Calculated properties

We ran SevenNet-l3i5+D3(BJ) (machine-learned potential) on Zn4GeSiO8 (I-4) and found that its unit cell volume is 334.6 Å³ and its number of formula units Z is 2.
We ran r2SCAN+rVV10 on K3Bi2InS6 (No. 12) and found that its conventional cell volume is 619.4 Å³, its number of atoms in the cell is 24 and its volume per atom is 25.81 Å³.